Computed values

DFT-r2SCAN gives the neutral point defect v<sub>Ni</sub> in La<sub>3</sub>Ni<sub>2</sub>B<sub>2</sub>N<sub>3</sub> [I4/mmm] (Ni-rich) an unrelaxed defect formation energy of 1.79 eV and a change in net magnetic moment of 0.0 μB. DFT-r2SCAN predicts that a neutral P vacancy in AlSiP3 [Pnma] (site 8d at 0.11 0.06 0.61, P-rich) has an unrelaxed defect formation energy of 3.12 eV and a change in net magnetic moment of 1 μB. r2SCAN+rVV10 gives the neutral point defect v<sub>Hg</sub> in Tl<sub>10</sub>Hg<sub>3</sub>Cl<sub>16</sub> [I4/m] (site 4d at 0 0.5 0.25, Hg-rich) an unrelaxed defect formation energy of 3.90 eV and a change in net magnetic moment of 2 μB. r2SCAN+rVV10 predicts that the neutral point defect v<sub>Ga</sub> in Sr<sub>2</sub>YGaTe<sub>5</sub> [Cmc2<sub>1</sub>] (Ga-rich) has an unrelaxed defect formation energy of 3.29 eV. DFT-r2SCAN gives a neutral Pu vacancy in Na4PuO4(OH)3·2H2O [P-1] (Pu-rich) an unrelaxed defect formation energy of 21.40 eV and a change in net magnetic moment of -4 μB. DFT-r2SCAN predicts that the neutral point defect v<sub>N</sub> in Sc<sub>3</sub>ZnN [Pm-3m] (N-rich) has an unrelaxed defect formation energy of 5.08 eV and a change in net magnetic moment of 0.0 μB. r2SCAN+rVV10 predicts that the neutral point defect v<sub>Ba</sub> in BaIn<sub>2</sub>As<sub>2</sub> [P2/m] (site 1g at 0.5 0 0.5, Ba-rich) has an unrelaxed defect formation energy of 4.12 eV and a change in net magnetic moment of 0.0 μB. DFT-r2SCAN gives the neutral point defect v<sub>Ni</sub> in gamma′-Ni<sub>3</sub>Al [Pm-3m] (Ni-rich) an unrelaxed defect formation energy of 1.92 eV and a change in net magnetic moment of -0.6 μB. DFT-r2SCAN predicts that the neutral point defect v<sub>In</sub> in Ba<sub>6</sub>In<sub>5</sub>N [R-3c] (site 12c at 0 0 0.19, In-rich) has an unrelaxed defect formation energy of 1.56 eV. DFT-r2SCAN gives the neutral point defect v<sub>Si</sub> in TiCuSi [Pnma] (Si-rich) an unrelaxed defect formation energy of 3.21 eV. DFT-r2SCAN gives a neutral Y vacancy in YNiGe3 [Cmmm] (Y-rich) an unrelaxed defect formation energy of 4.10 eV and a change in net magnetic moment of 0.0 μB. DFT-r2SCAN predicts that the neutral point defect v<sub>Fe</sub> in Fe<sub>4</sub>Al<sub>3</sub>B<sub>2</sub> [P4/mmm] (site 4j at 0.32 0.32 0, Fe-rich) has an unrelaxed defect formation energy of 1.58 eV and a change in net magnetic moment of 0.6 μB.